{"formula": "BeCd₃Te₄", "sg": "No. 121", "xc": "r2SCAN+rVV10", "cell volume (16 atoms) [Å³]": 496.6}
{"formula": "InBPSb", "sg": "No. 156", "xc": "DFT-PBEsol", "conventional cell volume (4 atoms) [Å³]": 85.87, "volume per atom [Å³]": 21.47}
{"formula": "Ba₂CsPI₂", "sg": "No. 187", "xc": "DFT (r2SCAN)", "volume of the unit cell (Z = 1) [Å³]": 267.1}
{"formula": "Rn", "sg": "No. 194", "xc": "vdW-DF3-opt2", "cell volume V [Å³]": 124.9, "number of atoms in the cell": 2, "volume per atom [Å³]": 62.45}
{"formula": "Zr₁₅YCa₁₆O₄₈", "sg": "No. 2", "xc": "r2SCAN0", "unit-cell volume (80 atoms) [Å³]": 1026}
{"formula": "Fr₂SbH", "sg": "No. 107", "xc": "r2SCAN+rVV10", "unit cell volume [Å³]": 390.6, "number of atoms in the cell": 8, "volume per atom [Å³]": 48.82}
{"formula": "IrIn4", "sg": "Im-3m", "xc": "TPSS", "conventional cell volume [Å³]": 245.5, "number of atoms in the cell": 10, "volume per atom [Å³]": 24.55}
{"formula": "Ga₆N₅P", "sg": "No. 156", "xc": "GFN1-xTB (tight binding)", "cell volume [Å³]": 176.1, "number of formula units Z": 1, "volume per atom [Å³]": 14.67}
{"formula": "RbGe₂VCl₈", "sg": "No. 2", "xc": "r2SCAN+U+rVV10", "volume of the unit cell (Z = 1) [Å³]": 310.4, "volume per atom [Å³]": 25.87}
{"formula": "MgS", "sg": "F-43m", "xc": "PBE+D3", "volume of the unit cell (Z = 4) [Å³]": 184.4}
{"formula": "Nb2W3Mo2", "sg": "R-3m", "xc": "DFT (r2SCAN)", "unit cell volume (hexagonal axes) [Å³]": 342.5, "number of atoms in the cell": 21, "volume per atom [Å³]": 16.31}
{"formula": "In₃AlSb₄", "sg": "No. 215", "xc": "DFT-PBE", "cell volume V [Å³]": 275.8, "number of atoms in the cell": 8}